DFT results

| Formula | Space group | Theory | Result |
|---|---|---|---|
| orthorhombic magnesium lead zirconium sulfide (MgPbZr2S6) | Pmm2 | PET-MAD-S 1.6 (machine-learned potential) | unit cell volume 280.3 Å³; number of formula units Z 1 |
| monoclinic O3PdTe | P21/m | r²SCAN+rVV10 | unit cell volume 151.3 Å³; number of atoms in the cell 10; volume per atom 15.13 Å³ |
| cubic gallium aluminum nitride (GaAl3N4) | P-43m | PBEsol+D3 | unit cell volume (8 atoms) 85.13 Å³; volume per atom 10.64 Å³ |
| tetragonal Ti2PtPd intermetallic | P4/mmm | PBEsol | unit cell volume 59.79 Å³; number of formula units Z 1 |